DFT-r2SCAN run on Mn4N3 (I4/mmm) finished: volume of the conventional unit cell = 142.0 Å³, number of atoms in the cell = 14
DFT-r2SCAN run on Lu5Ge3 (I4/mcm) finished: volume of the conventional unit cell (Z = 4) = 720.6 Å³
DFT-PBEsol run on Au2O (Imma) (remark: doubtful: it relaxed to a cell whose proportions differ from the given one's by over 8%) finished: volume of the conventional unit cell = 196.1 Å³, number of atoms in the cell = 12, volume per atom = 16.34 Å³
r²SCAN+U run on paramontroseite VO2 finished: volume of the conventional unit cell (12 atoms) = 128.2 Å³
DFT-PBEsol run on Pt2PdFe9 (P4/mmm) finished: volume of the conventional unit cell (12 atoms) = 148.5 Å³
DFT-r2SCAN run on Y2Ti3O8Cl2 (Pbcn) finished: volume of the conventional unit cell = 825.0 Å³, number of formula units Z = 4, volume per atom = 13.75 Å³
DFT-r2SCAN run on AlNi2Si (P21) finished: volume of the conventional unit cell (Z = 2) = 91.68 Å³, volume per atom = 11.46 Å³
GFN1-xTB (tight binding) run on Ge7Sn (P3m1) finished: volume of the conventional unit cell (8 atoms) = 201.8 Å³
rigid-ion Morse (force field) run on Fe2MgO4 (Fd-3m) (remark: not the ground state) finished: volume of the conventional unit cell = 578.8 Å³, number of formula units Z = 8, volume per atom = 10.34 Å³
DFT-HSE06 run on CsIF (I4/mmm) finished: volume of the conventional unit cell = 424.2 Å³, number of formula units Z = 4, volume per atom = 35.35 Å³
vdW-DF-cx run on ZnCa4O5 (I4) finished: volume of the conventional unit cell = 259.6 Å³, number of formula units Z = 2
optB86b-vdW run on CuTe2Cl (P21/c) finished: volume of the conventional unit cell (Z = 4) = 433.3 Å³